Computed values

α-Si3N4 (space group P31c), N_i center by r2SCAN → interstitial nitrogen binding energy -4.91 eV, excess volume of the cell with one added N atom over the pristine cell 10.8 Å^3, M_tot(host cell + one N atom) − M_tot(host cell) 1 μ_B
Ti2Ir2PdCuAl2 (space group P-4m2) by r2SCAN → ε_1 at 633 nm 4.0, imaginary part of the dielectric function at 633 nm 20
Ca3Pt4Ge4 (space group Immm) by r2SCAN → rigidity modulus 52 GPa, Young's modulus E 136 GPa
Ti3ZnCN (space group P-3m1) by r2SCAN → imaginary part of the interband dielectric function at 0.5 eV 65, imaginary part of the interband dielectric function at 0.75 eV 46, imaginary part of the interband dielectric function at 1 eV 37, imaginary part of the interband dielectric function at 1.25 eV 31, imaginary part of the interband dielectric function at 1.5 eV 23, imaginary part of the interband dielectric function at 2 eV 18
La4MgRu (space group F-43m) by r2SCAN → avg. Bader vol. (La) 30.4 Å^3, avg. Bader vol. (Mg) 30.4 Å^3, avg. Bader vol. (Ru) 30.1 Å^3
Ga5Al3N7As (space group P3m1) by PBEsol → frequency of the lowest Γ-point optical mode (negative values denote imaginary frequencies) 36.05 cm-1
Ti6Ga2C (space group P4/mmm), +1% uniaxial strain along [001] by LAK → DOS within ~0.2 eV of E_F 0.925 states/eV per atom
Au2SbAsS4 (space group P1), -2% biaxial strain in the (010) plane by PBEsol → energy relative to the unstrained structure 2.009 meV per atom, mean in-plane normal stress in the tension-positive convention -0.651 GPa
WMoB2 (space group I-4m2) by r2SCAN → absorption cross section per unit volume of a small sphere in water from 400 to 700 nm 13 μm²/μm³, absorption cross section per unit volume of a small sphere in water from 700 to 1350 nm 3.7 μm²/μm³
Y2(CN2)3 (space group R-3c), Ca_Y center by r2SCAN with HSE06 band edges (remark: further charges may be stable) → acceptor level (0/-1) above E_v 1.22 eV, acceptor level (0/-1) below E_c 4.00 eV
Sc2ZrIn (space group P4/mmm) by PBEsol → frequency of the lowest Γ-point optical mode (negative values denote imaginary frequencies) 107.2 cm-1
C17H13ClFNO3 (space group P-1) by r2SCAN+rVV10 → electron density-of-states effective mass 9.5 m_e, electron effective density of states (Nc) at room temperature 7.4e+20 per cm³, energy distance from the lowest conduction band to the next 0.04 eV, hole effective mass 13 m_e, density of states effective mass of holes 7.6 m_e, effective valence band density of states (300 K) 5.3e+20 per cm³
Sr2FeSbO6 (space group P-1) by r2SCAN+U → energy above hull (E_hull) 0.0 meV per atom, ρ_calc 5.97 g/cc, DFT+SOC formation energy -2.459 eV per atom
SrAu2S4 (space group I41/a) by r2SCAN with spin–orbit coupling → valence-band spin splitting Δ_v 0.00 meV, spin-splitting parameter α of the valence band 0.00 eV Å, spin splitting Δ_CB 0.00 meV, CB spin-splitting coefficient α 0.00 eV Å
MnSiO3 clinopyroxene, at 600 K by r2SCAN+U → κ_L,a 2.1 W/mK, κ_L along b 1.7 W/mK, LTC along the c-axis 3.5 W/mK
Y2NiZn (space group P4/mmm) by HSE06 → bulk modulus B 72 GPa